Pb3Sn2S3Se2 (space group Cm), I substituting for Se (next to 6 Pb), 1 in 6 by r2SCAN → mean dopant-site bond length (CN = 6) 3.350 Å
Y₅PtTe₄ (space group Fmmm), Lu_Y center (next to 6 Te), 1 out of 15 by r2SCAN (remark: doubtful: the cell, or its vacuum, may be too small for this result) → mean dopant-site bond length (CN = 6) 3.063 Å